Computed values

Nb3CrMn2C (Fd-3m) / r2SCAN meta-GGA / unit cell volume: 1586 Å³ / number of formula units Z: 16
YPo (P63/mmc) / r2SCAN+SOC / volume of the conventional unit cell: 127.8 Å³ / number of formula units Z: 2 / volume per atom: 31.95 Å³
In2AlGaO6 (R3) / MACE-MPA-0 (machine-learned potential) / conventional cell volume (hexagonal axes): 329.8 Å³ / number of formula units Z: 3 / volume per atom: 10.99 Å³
Cs2Ag2La2BrCl9 (C2) / r2SCAN+rVV10 / unit cell volume: 903.7 Å³ / number of formula units Z: 2
Zn2TiMoN4 (P3m1) / r2SCAN meta-GGA / unit cell volume (80 atoms): 840.8 Å³
C14H20N2NiO8S2 (P-1) / r2SCAN+rVV10 / cell volume V: 428.2 Å³ / number of formula units Z: 1
Cr3MnAl2 (P4mm) / r2SCAN meta-GGA / unit cell volume (6 atoms): 81.90 Å³ / volume per atom: 13.65 Å³
Al4As3P (P-43m) / DFT (PBEsol) / unit cell volume: 178.2 Å³ / number of formula units Z: 1 / volume per atom: 22.27 Å³
B2 PdCu (Pm-3m) / r2SCAN meta-GGA / unit-cell volume: 26.45 Å³ / number of formula units Z: 1
Ga2AlSb3 (I-4m2) / DFT (PBE) / volume of the unit cell (Z = 2): 360.2 Å³ / volume per atom: 30.01 Å³
Sr3Ta2O8 (R-3m) / SevenNet-0 (machine-learned potential) / unit cell volume (hexagonal axes, Z = 3): 637.1 Å³ / volume per atom: 16.34 Å³
K2PbSnTe4 (I-42m) / r2SCAN+rVV10 / unit cell volume: 566.4 Å³ / number of atoms in the cell: 16
ordered Ge0.75Sn0.25 (Cm) / DFT (PBE) / volume of the unit cell: 429.4 Å³ / number of atoms in the cell: 16 / volume per atom: 26.84 Å³
TlTmTe2 (R-3m) / r2SCAN+rVV10 / unit cell volume (hexagonal axes): 398.5 Å³ / number of atoms in the cell: 12 / volume per atom: 33.21 Å³
MgZnAl (I4mm) / HSE06 hybrid DFT / conventional cell volume: 105.9 Å³ / number of atoms in the cell: 6 / volume per atom: 17.65 Å³
dicalcium aluminate (Ima2) / MS-B86bl / unit cell volume: 420.9 Å³ / number of formula units Z: 4